* HfWTi2C4 (space group Pmmm): DFT-PBEsol lowest ω$_{opt}$(Γ) (< 0 if imaginary) 121.9 1/cm
* Mg$_2$LuSbO$_6$ (space group R3, no. 146): DFT (r2SCAN) B$_0$ 163 GPa
* YFe2SiC (space group Cmcm): DFT (r2SCAN) second-order elastic constant C$_{44}$ 64.9 GPa, second-order elastic constant C$_{55}$ 123 GPa, second-order elastic constant C$_{66}$ 84.8 GPa
* Na$_2$CuNiF$_7$ (space group Imma, no. 74): r2SCAN+U electron m* (∥ a) 1.5 mₑ, electron effective mass along the b axis 1.8 mₑ, electron effective mass m$_e$* along the c direction 23 mₑ
* NiPtZn$_2$ (space group Pmmn, no. 59): DFT (r2SCAN) unscreened plasma frequency 6.41 eV, rms electron group velocity at E$_F$ 7.63 ×10⁵ m/s, product of resistivity and mean free path 9.57 ×10⁻¹⁶ Ω m², smallest intraband plasma frequency 5.48 eV, plasma frequency along the direction where it is highest 6.97 eV, electrical resistivity times electron mean free path (ρ·λ) for transport along the best axis 7.67 ×10⁻¹⁶ Ω m²
* Nb2S5 (space group C2/m): MACE-MPA-0 (machine-learned potential) lowest ω$_{opt}$(Γ) (< 0 if imaginary) -112.7 1/cm
* Y$_2$ZrRhPt$_2$Zn$_3$ (space group Amm2, no. 38): DFT (r2SCAN) average partial charge on yttrium by Bader partitioning 1.73 e, average partial charge on zirconium by Bader partitioning 1.72 e, average partial charge on rhodium by Bader partitioning -1.32 e, average partial charge on platinum by Bader partitioning -1.88 e, average partial charge on zinc by Bader partitioning -0.03 e
* bismuth indate (BiInO$_3$) (space group R3c, no. 161), thallium on the indium site ($\mathrm{Tl_{In}}$), 1/8 substitution: DFT (r2SCAN) ΔE$_{sub}$ 2.76 eV
* Nd$_2$Cu(SO$_4$)$_2$(TeO$_3$)$_2$ (space group P-1, no. 2): r2SCAN+U average partial charge on neodymium by Bader partitioning 2.35 e, average partial charge on copper by Bader partitioning 1.27 e, average partial charge on tellurium by Bader partitioning 2.42 e, average partial charge on sulfur by Bader partitioning 4.08 e, average partial charge on oxygen by Bader partitioning -1.36 e
* Ac$_2$CuRuO$_6$ (space group I4/m, no. 87): DFT (r2SCAN) ΔE$_f$ -2.39 eV per atom
* wurtzite-stannite Cu$_2$HgGeS$_4$ (space group Pmn2$_1$, no. 31), at a temperature of 300 K: DFT (r2SCAN) cubic force at classical thermal amplitudes (% of harmonic) 23, % of heat-carrying phonon scattering from 4ph processes 22, coherence contribution to lattice thermal conductivity in percent 8
* magnesium monosulfide (MgS) (space group R3m, no. 160): DFT (r2SCAN) occupation n_3p per S atom 5.5, occupied S 3p band center relative to the valence band maximum -1.30 eV
* K$_3$Mo$_2$O$_7$Br (space group P6$_3$/mmc, no. 194): DFT (r2SCAN) occupation n_4p per Br atom 5.7, occupied Br 4p band center relative to the valence band maximum -0.18 eV
* BaPb$_2$O$_2$Te (space group P2$_1$/m, no. 11): r2SCAN+rVV10 DOS effective mass m$_d$* of the conduction band 1.8 mₑ, effective density of states in the conduction band at 300 K 6e+19 cm⁻³, energy distance from the lowest conduction band to the next 0.28 eV, hole mass 0.89 mₑ, DOS effective mass m*$_{DOS}$ (holes) 3.9 mₑ, N$_V$ (300 K) 1.9e+20 cm⁻³
* Rb2CuCl4 (space group Cmce): r2SCANh B$_0$ 18 GPa
* Cu$_6$AuZn$_{12}$ (space group R-3, no. 148): DFT (r2SCAN) width of the energy range where the principal components of Re ε differ in sign 0.00 eV, mean interband ε″ (800–2500 nm) 15